According to r²SCAN+rVV10, Li4Y3NpTe8 (R-3m) has an electron density of states mass of 0.62 m_e, an effective density of conduction states at 300 K of 1.2e+19 per cm³, a distance to the next conduction band of its spin of 0.00 eV, a distance to the conduction bottom of the other spin of 0.13 eV, a hole mass of 0.60 m_e and a hole density of states mass of 1.5 m_e. According to r²SCAN+rVV10, Na6MnTe4 (P6_3mc, No. 186) has an electron density of states mass of 0.34 m_e, an effective density of conduction states at 300 K of 5e+18 per cm³, a distance to the next conduction band of its spin of 0.19 eV, a hole mass of 1.7 m_e, a hole density of states mass of 1.8 m_e and an effective density of valence states at 300 K of 6e+19 per cm³. At the r²SCAN+U level, FrMn4O8 (C2/m, No. 12) shows an electron density of states mass of 6.7 m_e, an effective density of conduction states at 300 K of 4.4e+20 per cm³, a distance to the next conduction band of its spin of 0.04 eV, a distance to the conduction bottom of the other spin of 0.17 eV, a hole mass of 1.5 m_e and a hole density of states mass of 1.2 m_e. At the r²SCAN+rVV10 level, phosphoric acid (P2_1/c, No. 14) shows an electron density of states mass of 0.52 m_e, an effective density of conduction states at 300 K of 9.4e+18 per cm³, a distance to the next conduction band of 1.07 eV, a hole mass of 4.5 m_e, a hole density of states mass of 5.0 m_e and an effective density of valence states at 300 K of 2.8e+20 per cm³.